formula, space group, method, result
Mg2ZnAs2, P3m1, DFT (r2SCAN), volume of the unit cell 100.2 Å³; number of formula units Z 1
LaCdGa, P63/mmc, r²SCAN+D3(BJ), volume of the unit cell 151.1 Å³; number of atoms in the cell 6
Ni7GaAs2, I4/mmm, DFT (r2SCAN), volume of the unit cell 246.5 Å³; number of atoms in the cell 20
Co2PtCu2Al3, Pmm2, DFT (PBEsol), volume of the unit cell (8 atoms) 97.56 Å³
BaMg4Si2, "Cmmm, no. 65", DFT (r2SCAN), volume of the unit cell 331.7 Å³; number of atoms in the cell 14; volume per atom 23.69 Å³
Ba2ScIr2O2, "I4/mmm, no. 139", DFT (r2SCAN), volume of the unit cell 547.7 Å³; number of formula units Z 4; volume per atom 19.56 Å³
Zr3GeO8, C2/m, DFT (PBEsol), volume of the unit cell 284.1 Å³; number of formula units Z 2; volume per atom 11.84 Å³
PbHg2STe2, "P3m1, no. 156", DFT (r2SCAN), volume of the unit cell 202.6 Å³; number of formula units Z 1
Ag4CuAuIn2, "Pmm2, no. 25", vdW-DF-C09, volume of the unit cell (Z = 1) 140.4 Å³; volume per atom 17.55 Å³
Nb2Mo5, "I4/mmm, no. 139", r²SCAN+SOC, volume of the unit cell (Z = 2) 227.5 Å³; volume per atom 16.25 Å³
CdInAlS4, "I-4, no. 82", r²SCAN+rVV10, volume of the unit cell 338.8 Å³; number of atoms in the cell 14
HfZr3S8, "C222, no. 21", PET-OMAD-S (machine-learned potential), volume of the unit cell 543.8 Å³; number of formula units Z 2
Y2AlN3, "Immm, no. 71", PBE0+SOC, volume of the unit cell 151.5 Å³; number of atoms in the cell 12
WMoS2Te2, P3m1, PET-MAD-S 1.6+D3(BJ) (machine-learned potential), volume of the unit cell 126.8 Å³; number of formula units Z 1; volume per atom 21.13 Å³
LaNi2Al2, P4/nmm, SevenNet-0 (machine-learned potential), volume of the unit cell 178.0 Å³; number of atoms in the cell 10
NiCuAg5Zn, "Pmmm, no. 47", DFT (PBEsol), volume of the unit cell (Z = 1) 118.6 Å³
LuInO3, "P63cm, no. 185", hybrid DFT (HSE06), volume of the unit cell 406.8 Å³; number of atoms in the cell 30
In3AlP4, "I-42m, no. 121", DFT (r2SCAN), volume of the unit cell 388.6 Å³; number of formula units Z 2; volume per atom 24.29 Å³
NaAlI4, Pnma, r²SCAN+rVV10, volume of the unit cell (Z = 4) 950.6 Å³
Ga3PSb2, "Imm2, no. 44", r²SCAN+D3(BJ), volume of the unit cell (Z = 2) 303.7 Å³
K3GdF6, P21/c, DFT (r2SCAN), volume of the unit cell 377.2 Å³; number of formula units Z 2
BaCu2In, "P63/mmc, no. 194", DFT (r2SCAN), volume of the unit cell (8 atoms) 201.1 Å³; volume per atom 25.14 Å³
α-PbO2-type GeO2, Pbcn, HISS, volume of the unit cell (12 atoms) 106.9 Å³
Ta2Mn3Al, P4/mmm, rMS-RPBEl, volume of the unit cell (6 atoms) 81.83 Å³